Simulation summary

HSE06 run on UNdBr6 in #38 (remark: 4f levels left out) finished: theoretical bandgap = 1.8 eV
HSE06 run on Cd3HgSTe3 in #38 finished: E_form = -0.5 eV/atom
r²SCAN+SOC run on Fe6CrGe in #123 finished: total spin magnetisation (μ₀M_spin) = 1.48 T
r²SCAN, with independent particles run on IrScSb in #216, gap: HSE06 finished: absorber thickness for OD = 3 at λ = 193 nm = 48 nm, index of refraction of the film at 193 nm = 2.11, film extinction coefficient at 193 nm = 2.16
AM05 run on Pd3V in #221, +1% biaxial (001) strain at constant perpendicular cell length finished: density of states N(E) averaged over approximately E_F ± 0.2 eV = 1.187 states/eV per atom, spin polarization near E_F = 88.89 %, maximum local spin moment = 1.303 μB, elastic strain energy = 3.832 meV atom⁻¹, average in-plane normal stress (+ tensile, − compressive) = 4.407 GPa
HSE06 run on VCr2CeO6 in #146 finished: theoretical smallest direct gap = 2.31 eV
r2SCAN run on Ga4Mn in #229, isolated Pt solute atom (remark: it replaces Ga; with a chemical potential of -0.08 eV for the replaced atom) finished: ΔH_sol (elemental solute reference) = -0.39 eV
r2SCAN run on Ga3Ca3Ge2 in #63 finished: average Bader volume of Ca = 15.1 Å^3, average Bader volume of Ga = 27.0 Å^3, average Bader volume of Ge = 30.1 Å^3